Calculated properties

compound, symmetry, theory, RPA atomization energy per atom [eV per atom], energy of formation from the elements within the RPA [eV per atom]
N4 O1 Sr8, No. 216, the RPA on formation and cohesion (on r²SCAN's orbitals), 3.54, -0.94
Ag1 Ni4 Sc1, No. 216, the RPA on formation and cohesion (on r²SCAN's orbitals), 4.25, -0.303